Simulation summary

According to HISS, neutral antisite Ge on the As sublattice (Ge_As) (site 4 of 4) in a sheet of GeAs₂ (germanium diarsenide) (48-atom supercell) has an E_vac − E_CBM of 4.7 eV.

According to r2SCAN+rVV10, a (100) slab of CdSb₂ (Pna2₁) (top layer CdSb, then 2 Sb, from the bulk band edges) has an E_vac − E_CBM of 3.7 eV.

At the HSE06 hybrid DFT level, a (001) slab of Al₂P₄Sr₃ (C2/c) (top layer a half layer of Sr, then AlP, from the bulk band edges) shows an E_vac − E_CBM of 1.9 eV.

According to r2SCAN meta-GGA, a (01-12) slab of La₄O₁₂Ti₃ (R-3) (top layer TiO, then O, from the bulk band edges) has an E_vac − E_CBM of 2.3 eV.

According to HSE06 hybrid DFT, the (010) surface of Ca5As4P4 (C2/m) (ending in Ca over CaAs2, from the bulk band edges) has an E_vac − E_CBM of 2.4 eV.

At the HSE06 hybrid DFT level, the (110) surface of MgGa2SiAs4 (I-42m) (ending in As over 2 Ga, from the bulk band edges) shows an E_vac − E_CBM of 4.1 eV.

At the r2SCAN meta-GGA level, a (001) slab of BiInPd₂Ti₂ (I-42d) (top layer a half layer of Pd, then Ti₂InBi, from the bulk band edges) shows an E_vac − E_CBM of 3.8 eV.

According to r2SCAN meta-GGA, a (0001) slab of 1:2 ordered perovskite barium calcium niobate (top layer a half layer of Ca, then Ba, from the bulk band edges) has an E_vac − E_CBM of -0.2 eV.

At the HSEsol level, a (11-20) slab of Cl₆CsI (R-3m) (15.0 Å thin film) shows an E_vac − E_CBM of 4.7 eV.

At the r2SCAN meta-GGA level, a (100) slab of anosovite-type tantalum(V) nitride (top layer Ta₃N₅, then Ta₃N₅, from the bulk band edges) shows an E_vac − E_CBM of 4.0 eV.

According to r2SCAN meta-GGA, the (10-11) surface of AgInMo2O8 (P-3m1) (ending in half a plane of Ag over O, from the bulk band edges) has an E_vac − E_CBM of 4.0 eV.

At the r2SCAN meta-GGA level, the (11-20) surface of KLi2LuSb2 (P-3m1) (11.5 Å film) shows an E_vac − E_CBM of 2.7 eV.